- VNi in P21/m, +1.6% [010] uniaxial strain: SevenNet-l3i5 (machine-learned potential) (remark: without LO-TO splitting) maximum zone-center phonon frequency (no LO-TO splitting) 269 1/cm
- NaPb2GaBr6 in R3: r²SCAN+rVV10 shifted to the HSE06 gap energy at which direct absorption first reaches 1 per micrometre 3.41 eV, computed onset–gap separation (E_onset − E_gap) 0.24 eV, energy at which direct absorption first reaches 10 per micrometre 3.57 eV, α_direct at λ = 589 nm 0.00 per μm, theoretical maximum power conversion efficiency of a 0.5 μm thick solar cell from direct absorption 1.5 %
- Fm-3m Na2S(111) on R-3c Al2O3(0001): r²SCAN+rVV10 separation work 2.03 J m-2, minimum atom–atom distance between film and substrate 2.30 Å, dipole potential step across the interface -2.49 eV
- (100)-oriented barite-type strontium sulphate surface, outermost layer O, subsurface S, 2 O and Sr, from the bulk band edges: HSE06 surface electron affinity (EA) 2.18 eV